Computed values

1. PdGa$_{5}$ intermetallic: r²SCAN relative volume of formation -7.45 %, formation energy relative to the pure elements -128.4 kJ/mol, decomposition energy (compound minus competing phases) 7.2 kJ/mol
2. Ag2 Ge1 Sr1 Te4 (I222, orthorhombic): r2SCAN+rVV10 distance to the convex hull 27 meV/atom, cohesive energy (E$_{coh}$) 3.33 eV atom⁻¹, N(E$_{F}$) 0.06 per eV per atom, unrenormalized Sommerfeld coefficient γ$_{0}$ 1.04 mJ/(mol K²), D$_{calc}$ 6.04 g/cc, E$_{form}$ (SOC) -0.526 eV atom⁻¹
3. Co1 Ga1 Ni1 Ta1 (F$\bar{4}$3m, cubic): PBEsol+DMFT electronic heat capacity coefficient 13.216 mJ/(mol K²)
4. B2 Bi1 Mn1 O6 (P$\bar{1}$, triclinic): r2SCAN+U phonon entropy at 50 K 15 J/(mol K), phonon entropy at 100 K 48 J/(mol K), phonon entropy at 200 K 117 J/(mol K), phonon entropy at 298 K 175 J/(mol K), phonon entropy at 600 K 308 J/(mol K), phonon entropy at 1000 K 423 J/(mol K)
5. Ir1 Ni4(101) surface (I4/m, tetragonal), 9.0-Å-thick slab: PBEsol+DMFT electronic heat capacity coefficient 47.550 mJ/(mol K²)
6. F6 Fe1 Sc1 (R$\bar{3}$, rhombohedral): r2SCAN+U isochoric heat capacity C$_{V}$ at T = 50 K 30.4 J/(mol K), isochoric heat capacity C$_{V}$ at T = 100 K 80.8 J/(mol K), isochoric heat capacity C$_{V}$ at T = 200 K 140.0 J/(mol K), isochoric heat capacity C$_{V}$ at T = 298 K 166.4 J/(mol K), isochoric heat capacity C$_{V}$ at T = 600 K 189.6 J/(mol K), isochoric heat capacity C$_{V}$ at T = 1000 K 196.0 J/(mol K)
7. Te4 Tl5 U1 (C2/m, monoclinic): r2SCAN+rVV10 distance to the convex hull 32 meV/atom, cohesive energy (E$_{coh}$) 3.29 eV atom⁻¹, N(E$_{F}$) 0.18 per eV per atom, unrenormalized Sommerfeld coefficient γ$_{0}$ 4.3 mJ/(mol K²), D$_{calc}$ 8.55 g/cc, E$_{form}$ (SOC) -0.454 eV atom⁻¹
8. C1 N4 Ta4 V1 (P3m1, trigonal): PBEsol+DMFT electronic heat capacity coefficient 8.37 mJ/(mol K²)
9. Pt2 Si2 Zr1 (P4/nmm, tetragonal): r²SCAN distance to the convex hull 52 meV/atom, cohesive energy (E$_{coh}$) 6.24 eV atom⁻¹, N(E$_{F}$) 0.40 per eV per atom, unrenormalized Sommerfeld coefficient γ$_{0}$ 4.70 mJ/(mol K²), D$_{calc}$ 11.06 g/cc, E$_{form}$ (SOC) -0.957 eV atom⁻¹
10. anti-CdI2-type dititanium oxide (Ti2O): r²SCAN distance to the convex hull 6 meV/atom, cohesive energy (E$_{coh}$) 6.05 eV atom⁻¹, N(E$_{F}$) 0.31 per eV per atom, unrenormalized Sommerfeld coefficient γ$_{0}$ 2.19 mJ/(mol K²), D$_{calc}$ 5.11 g/cc [observed: density 5 g/cm³ (hexagonal, X-ray density)]
11. Fe1 Pt2 V1 (Pmmn, orthorhombic): r²SCAN distance to the convex hull 0.0 meV/atom, cohesive energy (E$_{coh}$) 5.72 eV atom⁻¹, N(E$_{F}$) 0.45 per eV per atom, unrenormalized Sommerfeld coefficient γ$_{0}$ 4.24 mJ/(mol K²), D$_{calc}$ 14.68 g/cc, E$_{form}$ (SOC) -0.539 eV atom⁻¹
12. perovskite-type YRh$_{3}$B: r²SCAN distance to the convex hull 0.0 meV/atom, cohesive energy (E$_{coh}$) 6.15 eV atom⁻¹, N(E$_{F}$) 0.60 per eV per atom, unrenormalized Sommerfeld coefficient γ$_{0}$ 7.10 mJ/(mol K²), D$_{calc}$ 9.32 g/cc
13. Co3 Ir1(11$\bar{2}$0) surface (P$\bar{6}$m2, hexagonal), 3.9-Å-thick slab: PBEsol+DMFT electronic heat capacity coefficient 134.84 mJ/(mol K²)
14. amorphous Ti54Nb40Hf6 oxide: r2SCAN+rVV10 (remark: a learned potential made the glass) vibrational entropy S$_{vib}$ at room temperature 2.18 k_B per atom, ZPE 73.3 meV/atom
15. Ag4 Ge4 Sc3 (Immm, orthorhombic): r²SCAN distance to the convex hull 93 meV/atom, cohesive energy (E$_{coh}$) 3.95 eV atom⁻¹, N(E$_{F}$) 0.26 per eV per atom, unrenormalized Sommerfeld coefficient γ$_{0}$ 6.7 mJ/(mol K²), D$_{calc}$ 6.98 g/cc
16. Ni1 S4 V2(001) surface (C2/m, monoclinic), 10.4-Å-thick slab: PBEsol+DMFT electronic heat capacity coefficient 23.310 mJ/(mol K²)
17. Ag1 Au1 Ni1 Sn1 (P3m1, trigonal), 5 GPa: PBEsol+DMFT electronic heat capacity coefficient 3.880 mJ/(mol K²)
18. Al5 Ba1 Sc4 (P4/mmm, tetragonal): r²SCAN distance to the convex hull 82 meV/atom, cohesive energy (E$_{coh}$) 3.98 eV atom⁻¹, N(E$_{F}$) 0.54 per eV per atom, unrenormalized Sommerfeld coefficient γ$_{0}$ 12.8 mJ/(mol K²), D$_{calc}$ 3.46 g/cc
19. Nb1 Se6 Te2 W3 (P$\bar{6}$m2, hexagonal): PBEsol+DMFT electronic heat capacity coefficient 19.81 mJ/(mol K²)
20. Mg1 O8 P2 Sn1 Sr1 (P$\bar{1}$, triclinic): r²SCAN isochoric heat capacity C$_{V}$ at T = 50 K 51 J/(mol K), isochoric heat capacity C$_{V}$ at T = 100 K 109 J/(mol K), isochoric heat capacity C$_{V}$ at T = 200 K 179 J/(mol K), isochoric heat capacity C$_{V}$ at T = 298 K 224 J/(mol K), isochoric heat capacity C$_{V}$ at T = 600 K 285 J/(mol K), isochoric heat capacity C$_{V}$ at T = 1000 K 308 J/(mol K)
21. Ga1 O6 Rh2 (P4$_{2}$/mnm, tetragonal): r²SCAN distance to the convex hull 54 meV/atom, cohesive energy (E$_{coh}$) 4.58 eV atom⁻¹, N(E$_{F}$) 0.23 per eV per atom, unrenormalized Sommerfeld coefficient γ$_{0}$ 4.77 mJ/(mol K²), D$_{calc}$ 6.69 g/cc
22. Ca6 Ge2 N1 S1 (P2$_{1}$/c, monoclinic): r2SCAN+rVV10 distance to the convex hull 55 meV/atom, cohesive energy (E$_{coh}$) 4.04 eV atom⁻¹, N(E$_{F}$) 0.50 per eV per atom, unrenormalized Sommerfeld coefficient γ$_{0}$ 11.8 mJ/(mol K²), D$_{calc}$ 2.91 g/cc
23. CaLaRhNi (Amm2): PBEsol+DMFT electronic heat capacity coefficient 3.096 mJ/(mol K²)
24. Al2 Co2 Y5 (Pbam, orthorhombic): r²SCAN distance to the convex hull 4 meV/atom, cohesive energy (E$_{coh}$) 4.42 eV atom⁻¹, N(E$_{F}$) 0.54 per eV per atom, unrenormalized Sommerfeld coefficient γ$_{0}$ 11.43 mJ/(mol K²), D$_{calc}$ 4.95 g/cc
25. Bi2 Ca1 Sr1 (P4/mmm, tetragonal): r2SCAN+rVV10 distance to the convex hull 99 meV/atom, cohesive energy (E$_{coh}$) 3.20 eV atom⁻¹, N(E$_{F}$) 0.34 per eV per atom, unrenormalized Sommerfeld coefficient γ$_{0}$ 3.20 mJ/(mol K²), D$_{calc}$ 7.03 g/cc, E$_{form}$ (SOC) -0.894 eV atom⁻¹
26. Co2 Cr2 Nb1 V3 (I4mm, tetragonal): PBEsol+DMFT electronic heat capacity coefficient 31.488 mJ/(mol K²)
27. Y5TaRu6 (Immm): r²SCAN distance to the convex hull 17 meV/atom, cohesive energy (E$_{coh}$) 5.88 eV atom⁻¹, N(E$_{F}$) 0.50 per eV per atom, unrenormalized Sommerfeld coefficient γ$_{0}$ 14.2 mJ/(mol K²), D$_{calc}$ 9.07 g/cc, E$_{form}$ (SOC) -0.353 eV atom⁻¹
28. Cu1 In1 Pt1 Y1 (F$\bar{4}$3m, cubic): r²SCAN distance to the convex hull 154 meV/atom, cohesive energy (E$_{coh}$) 4.71 eV atom⁻¹, N(E$_{F}$) 0.48 per eV per atom, unrenormalized Sommerfeld coefficient γ$_{0}$ 4.56 mJ/(mol K²), D$_{calc}$ 10.22 g/cc, E$_{form}$ (SOC) -0.674 eV atom⁻¹
29. C$_{2}$H$_{3}$N (acetonitrile) (Cmc2$_{1}$, orthorhombic): r2SCAN+rVV10 phonon entropy at 50 K 8.4 J/(mol K), phonon entropy at 100 K 27.6 J/(mol K), phonon entropy at 200 K 58.8 J/(mol K), phonon entropy at 298 K 82.8 J/(mol K), phonon entropy at 600 K 137.4 J/(mol K), phonon entropy at 1000 K 190.2 J/(mol K)
30. Ag1 Ti2 Zr3 (P4/mmm, tetragonal): PBEsol+DMFT electronic heat capacity coefficient 20.772 mJ/(mol K²)
31. V5Pt (C2/m): r²SCAN distance to the convex hull 50 meV/atom, cohesive energy (E$_{coh}$) 5.16 eV atom⁻¹, N(E$_{F}$) 0.65 per eV per atom, unrenormalized Sommerfeld coefficient γ$_{0}$ 9.12 mJ/(mol K²), D$_{calc}$ 9.26 g/cc, E$_{form}$ (SOC) -0.327 eV atom⁻¹
32. Bi2 O6 Sr1 (P$\bar{3}$1m, trigonal): r2SCAN, quasi-harmonic to first order, at constant pressure, with the electrons' part, if any heat capacity at constant pressure at room temperature (r2SCAN) 180.9 J/(mol K)